Q: What does r²SCAN give for MgIn4 (C2)?
A: The formation energy is -0.03 eV per atom.

Task: estimate the r²SCAN result for ScRuSi (#189) (remark: without LO-TO splitting).
Answer: highest phonon wavenumber at q = 0 (without LO–TO splitting) 438 1/cm

Q: What does r2SCAN, from the optical spectrum give for ZnAl<sub>5</sub> (#194)?
A: The intraband plasma frequency is 9.13 eV.

Task: estimate the HSE06 result for C<sub>18</sub>H<sub>30</sub>Ag<sub>6</sub>N<sub>4</sub>O<sub>18</sub>S<sub>2</sub> (#2).
Answer: computed VBM–CBM gap 3.02 eV

Task: estimate the PET-OMat-S (machine-learned potential) result for TiGaN2 (R3m) (remark: without LO-TO splitting).
Answer: highest phonon wavenumber at q = 0 (without LO–TO splitting) 655 1/cm

Task: estimate the r²SCAN result for Ti4Ta2Ge3C3 (C2/c).
Answer: computed VBM–CBM gap 0.00 eV

Q: What does r²SCAN give for ordered CuAlTe<sub>0.5</sub>Se<sub>1.5</sub> (#5) (at 300 K)?
A: The lattice heat conductivity is 5.7 W/mK, the lattice thermal conductivity κ<sub>l</sub> in the absence of isotopic disorder is 5.7 W/mK, the phonon thermal conductivity for a grain size of 100 nm is 2.4 W/mK, the phonon thermal diffusivity is 3.4 mm²/s, the C<sub>V</sub> is 1.67 MJ/(m³ K) and the anharmonic linewidth/frequency (heat-capacity-weighted, %) is 1.8.

Task: estimate the r2SCAN+rVV10 result for a-Al<sub>0.35</sub>Ti<sub>0.07</sub>Te<sub>0.58</sub>O<sub>1.82</sub> (remark: a learned potential made the glass).
Answer: clamped-ion relative permittivity 3.89 and static dielectric constant ε<sub>0</sub> 13.4